Computed values

compound & space group & case & method & remark & result \\
\hline
gamma-Si3N4 & Fd-3m & N on Si's site, site 8a at 0.12 0.12 0.12, in the growth that favours it most & r²SCAN with HSE06 band edges & further charges may be stable & defect formation energy of the +1 charge state for EF at the valence band edge 8.10 eV; defect formation energy of the 0 charge state for EF at the valence band edge 10.11 eV; defect formation energy of the -1 charge state for EF at the valence band edge 12.56 eV; defect formation energy of the -2 charge state for EF at the valence band edge 16.07 eV; defect formation energy of the -3 charge state for EF at the valence band edge 20.74 eV \\
GeSi2As3 & C2/m & vacant arsenic site, 4i site at (0.34, 0, 0.95), under the growth conditions most favorable for the defect & r²SCAN+rVV10 with HSE06 band edges & further charges may be stable & defect formation energy of the 0 charge state for EF at the valence band edge 2.35 eV; defect formation energy of the -1 charge state for EF at the valence band edge 2.50 eV; defect formation energy of the -2 charge state for EF at the valence band edge 3.71 eV; defect formation energy of the -3 charge state for EF at the valence band edge 5.15 eV \\
Ba2CaTeO6 & Fm-3m & vacant tellurium site, defect formation energy minimized over growth conditions & r²SCAN with HSE06 band edges & further charges may be stable & defect formation energy of the -2 charge state for EF at the valence band edge 11.66 eV; defect formation energy of the -3 charge state for EF at the valence band edge 15.05 eV; defect formation energy of the -4 charge state for EF at the valence band edge 18.09 eV; defect formation energy of the -5 charge state for EF at the valence band edge 21.12 eV; defect formation energy of the -6 charge state for EF at the valence band edge 24.88 eV \\
Al11O15N & P1 & silicon substituting for aluminum, under growth conditions most conducive to the defect, on the 1a site at (0.52, 0.24, 0.86) & r²SCAN with HSE06 band edges & - & defect formation energy of the +1 charge state for EF at the valence band edge -2.71 eV; defect formation energy of the -1 charge state for EF at the valence band edge 7.84 eV \\